Simulation summary

MnNi3Se4 (manganese nickel selenide) (P-43m) by DFT-r2SCAN => cell volume V 150.9 Å³, number of atoms in the cell 8
SnWO5 (tin tungsten oxide) (Pm) by DFT-PBE => unit cell volume 96.76 Å³, number of formula units Z 1
Mg2ZnSeTe2 (I-4m2) by DFT (LDA) => volume of the conventional unit cell (12 atoms) 344.2 Å³
CsRbC2O2 (Cmcm) by MACE-MPA-0 (machine-learned potential) => volume of the conventional unit cell (24 atoms) 502.9 Å³
Ta-Sn compound TaSn (I4/mmm) by DFT (LDA) => unit cell volume 172.7 Å³, number of atoms in the cell 8, volume per atom 21.59 Å³
TiIn2C (Cmcm) by DFT-r2SCAN => unit cell volume (16 atoms) 293.3 Å³
hexagonal U3O8 by DFT-PBEsol => cell volume 163.2 Å³, number of formula units Z 1
Cr-Pt compound Cr5Pt3 (Cmmm) by DFT-r2SCAN => unit cell volume (16 atoms) 229.4 Å³, volume per atom 14.34 Å³
phenacite-type Ge3N4 by DFT-HSE06 => conventional cell volume (14 atoms) 171.5 Å³
LaAsTe (P21/m) by r2SCAN+D4 => cell volume (12 atoms) 351.0 Å³
Ag2RuNbO6 (silver ruthenium niobium oxide) (R-3) by DFT-r2SCAN => unit cell volume (hexagonal axes) 784.8 Å³, number of formula units Z 6, volume per atom 13.08 Å³
K3NpF8 (potassium neptunium fluoride) (I4/mmm) by DFT-r2SCAN => cell volume V (24 atoms) 406.8 Å³, volume per atom 16.95 Å³
epsilon-ZrH2 by DFT (LDA) => unit cell volume (Z = 2) 52.65 Å³
ReCrO6 (rhenium chromium oxide) (P4/mmm) by DFT-PBEsol (remark: doubtful) => conventional cell volume 99.10 Å³, number of formula units Z 1
PbB2GeO6 (R-3) by DFT-HSE06 => unit cell volume (hexagonal axes) 332.1 Å³, number of atoms in the cell 30, volume per atom 11.07 Å³
B8 BeTe by DFT-r2SCAN => cell volume 77.64 Å³, number of formula units Z 2, volume per atom 19.41 Å³
Ag2HgSbTe4 (I-42m) by PET-OMAD-S (machine-learned potential) => unit cell volume 539.2 Å³, number of atoms in the cell 16
HfSSe (P2/m) by PBE+D3(BJ) => cell volume 137.7 Å³, number of formula units Z 2
Mo2Ge3 (I4/mmm) by DFT-r2SCAN => unit cell volume (Z = 2) 150.9 Å³, volume per atom 15.09 Å³
Co2Si (cobalt silicide) (P-62m) by DFT-PBEsol => unit cell volume (9 atoms) 97.87 Å³, volume per atom 10.87 Å³
YbCuSi (P63/mmc) by DFT-r2SCAN => unit cell volume 112.1 Å³, number of formula units Z 2
Hf2ZrSnSe4S4 (C2/m) by rVV10 => unit cell volume (Z = 2) 595.4 Å³, volume per atom 24.81 Å³
Sb3InS3Se3 (R3m) by DFT (LDA) => volume of the unit cell (hexagonal axes) 713.2 Å³, number of atoms in the cell 30
L12 YAl3 by DFT-r2SCAN => unit cell volume (Z = 1) 76.28 Å³, volume per atom 19.07 Å³
tetragonal LaVO4 (I4_1/amd) by DFT-HSE06 => conventional cell volume (Z = 4) 362.9 Å³
Cu2ScInO4 (copper scandium indium oxide) (R-3m) by CAM-B3LYP => volume of the unit cell (hexagonal axes) 638.4 Å³, number of atoms in the cell 48, volume per atom 13.30 Å³
GaSb (Fm-3m) by DFT-r2SCAN => unit cell volume (Z = 4) 189.1 Å³
CaBi2TeSe3 (C2/m) by DFT-r2SCAN => cell volume (Z = 4) 884.8 Å³
Ba3In2O3Te3 (Imm2) by DFT-PBEsol => unit-cell volume 622.5 Å³, number of formula units Z 2
Cr3Si (chromium silicide) (Fm-3m) by r2SCAN-L (remark: doubtful) => unit-cell volume 187.2 Å³, number of atoms in the cell 16
β-PbO (Pbcm) by rev-vdW-DF2 => volume of the unit cell 158.9 Å³, number of atoms in the cell 8
FrCuInF6 (francium copper indium fluoride) (Imma) by DFT-r2SCAN => conventional cell volume 620.6 Å³, number of atoms in the cell 36, volume per atom 17.24 Å³